Simulation summary

Y5SiS5 [C2/m, no. 12]; r²SCAN (remark: metallic, and in good metals electrons carry most of the heat); Pugh's ratio B/G: 1.50; longitudinal elastic wave velocity (vl): 5.90 km s⁻¹; shear-wave speed cs: 3.51 km s⁻¹; average sound velocity: 3.88 km s⁻¹; characteristic Debye temperature Θ: 401 K; minimum lattice thermal conductivity: 0.86 W/mK
ScMgIrZn [F-43m, no. 216]; r²SCAN (remark: metallic, and in good metals electrons carry most of the heat); Pugh's ratio B/G: 2.60; longitudinal elastic wave velocity (vl): 4.63 km s⁻¹; shear-wave speed cs: 2.33 km s⁻¹; average sound velocity: 2.62 km s⁻¹; characteristic Debye temperature Θ: 306 K; minimum lattice thermal conductivity: 0.80 W/mK
RbBe4(BO3)3 [Pnma, no. 62]; r²SCAN; Pugh's ratio B/G: 1.30; longitudinal elastic wave velocity (vl): 6.84 km s⁻¹; shear-wave speed cs: 4.21 km s⁻¹; average sound velocity: 4.65 km s⁻¹; characteristic Debye temperature Θ: 634 K; minimum lattice thermal conductivity: 1.8 W/mK
Li4FeN2 [P-1]; r²SCAN; Pugh's ratio B/G: 1.97; longitudinal elastic wave velocity (vl): 6.19 km s⁻¹; shear-wave speed cs: 3.40 km s⁻¹; average sound velocity: 3.79 km s⁻¹; characteristic Debye temperature Θ: 494 K; minimum lattice thermal conductivity: 1.4 W/mK
Y3Ir2In4 [P-6]; r²SCAN (remark: metallic, and in good metals electrons carry most of the heat); Pugh's ratio B/G: 2.25; longitudinal elastic wave velocity (vl): 4.06 km s⁻¹; shear-wave speed cs: 2.15 km s⁻¹; average sound velocity: 2.40 km s⁻¹; characteristic Debye temperature Θ: 253 K; minimum lattice thermal conductivity: 0.58 W/mK
Hf3Pd4Bi2Sb2 [I-42m, no. 121]; r²SCAN; Pugh's ratio B/G: 2.55; longitudinal elastic wave velocity (vl): 3.97 km s⁻¹; shear-wave speed cs: 2.01 km s⁻¹; average sound velocity: 2.26 km s⁻¹; characteristic Debye temperature Θ: 235 K; minimum lattice thermal conductivity: 0.54 W/mK
Ta2V3Mn [R-3m, no. 166]; r²SCAN (remark: metallic, and in good metals electrons carry most of the heat); Pugh's ratio B/G: 2.29; longitudinal elastic wave velocity (vl): 5.75 km s⁻¹; shear-wave speed cs: 3.02 km s⁻¹; average sound velocity: 3.38 km s⁻¹; characteristic Debye temperature Θ: 413 K; minimum lattice thermal conductivity: 1.1 W/mK
potassium calcium carbonate fluoride [P-6m2, no. 187]; r²SCAN; Pugh's ratio B/G: 1.90; longitudinal elastic wave velocity (vl): 6.20 km s⁻¹; shear-wave speed cs: 3.45 km s⁻¹; average sound velocity: 3.84 km s⁻¹; characteristic Debye temperature Θ: 471 K; minimum lattice thermal conductivity: 1.2 W/mK